First-principles data

Hg2CdSe3 in Cc; r2SCAN with spin–orbit coupling (remark: The undoped crystal's own electrons and holes change the coefficient by 10 μV/K or more up to 10¹⁹ per cm³ at 300 K, up to 10²⁰ at 600 K and up to 10²⁰ at 900 K, and the second set's often at heavier doping and lower temperature too. Those values, of which some even have their sign reversed, hang on the gap, and on giving electrons and holes the same relaxation time. r2SCAN can close a real gap); undoped thermopower at room temperature with ∇T along the direction of best electrical conduction: -68 μV K⁻¹; undoped thermopower at 600 K with ∇T along the direction of best electrical conduction: -63 μV K⁻¹; undoped thermopower at 900 K with ∇T along the direction of best electrical conduction: -57 μV K⁻¹; zero-doping Seebeck coefficient at room temperature in the second most conductive principal direction: -70 μV K⁻¹; zero-doping Seebeck coefficient at 600 K in the second most conductive principal direction: -64 μV K⁻¹; zero-doping Seebeck coefficient at 900 K in the second most conductive principal direction: -57 μV K⁻¹
Ti3FeRh2 in P4/mmm; HSEsol; average DOS within approximately ±0.4 eV of the Fermi level: 0.412 states/eV per atom
Ag5RhBr12 in C2/m; r2SCAN+rVV10; plasma energy ħω_p: 0.95 eV; Fermi velocity vF (rms): 1.15 ×10⁵ m/s; resistivity–mean free path product (ρλ): 68.9 ×10⁻¹⁶ Ω m²; lowest Drude plasma frequency: 0.77 eV; highest plasma frequency ωp in any direction: 1.11 eV; resistivity × MFP along the best axis: 53.1 ×10⁻¹⁶ Ω m²
Hg0.5Zn0.5S/CdS on ZnSe(001); HSE06 with spin–orbit coupling; conduction band offset of CdS with respect to Hg0.5Zn0.5S: 0.211 eV; valence band offset of Hg0.5Zn0.5S with respect to CdS: 0.250 eV; calculated Eg(Hg0.5Zn0.5S): 1.580 eV; calculated Eg(CdS): 2.041 eV
C8H10K4O13 in C2, hole transport; HSE06 with spin–orbit coupling (remark: The holes are so heavy that they may hop rather than move in bands, which the calculation assumes); S at carrier concentration 1e+18 cm⁻³ and T = 600 K: 756 μV K⁻¹; S at carrier concentration 1e+19 cm⁻³ and T = 600 K: 557 μV K⁻¹; S at carrier concentration 1e+20 cm⁻³ and T = 600 K: 359 μV K⁻¹; S at carrier concentration 1e+21 cm⁻³ and T = 600 K: 160 μV K⁻¹
CuAlxRh1−xO2 (x = 0.733) in R-3m, statistically disordered mixed crystal; HSE06; calculated band gap in the presence of spin-orbit coupling: 3.13 eV
CrMn2Co in P4/mmm; r²SCAN; modulus of elasticity in shear: 97.2 GPa; E: 230 GPa; Poisson ratio: 0.18; ρ_calc: 7.28 g/cm^3; bulk modulus of elasticity: 119 GPa; AU: 0.30
RhPt2Au in R-3m; r²SCAN; magnetisation μ0M: 0.38 T; spin polarization of the density of states at the Fermi level: -16 %
Cu2AlGeS4 in I-42m; r²SCAN; ε′(633 nm): 5.7; imaginary permittivity ε″ at 633 nm: 3.5
ordered Cs0.5Rb0.5InI2 in C2; rSCAN; direction-averaged hole mass mh (harmonic mean): 0.619 m₀
Co10SiGe in C2/m; r2SCAN+rVV10; average DOS within approximately ±0.4 eV of the Fermi level: 0.744 states/eV per atom; spin polarization P close to the Fermi level: -55.19 %; maximum site-projected spin moment: 1.774 μ_B; energy of mixing ΔE_mix (reference states: Co5Ge and Co5Si, both in space group Cmmm): 2.838 meV per atom
Sr3LuBi3 in Pnma; phonons at Γ and the response to a field (r2SCAN+rVV10); total (electronic + ionic) dielectric constant passed to AMSET: 15.6; effective energy of the polar optical phonons: 14 meV
Sn6STe5 in P-3m1, -3% (10-10) biaxial strain; PET-OMat-S (machine-learned potential); lowest zone-center optical phonon frequency (negative if imaginary): -50.74 cm^-1
MgSiO3 in P-1; r²SCAN; E_form: -2.97 eV per atom [measured: MgSiO3 (enstatite, Pbca): formation enthalpy -1550 kJ/mol (298 K)]
Mg(OH)2/PtSeS heterobilayer; HSE06 with r2SCAN's spin-orbit shift; calculated Eg(PtSeS): 2.11 eV; calculated Eg(Mg(OH)2): 4.69 eV
NbAsS5 in C2; r2SCAN+rVV10; V/N: 25.5 Å3/atom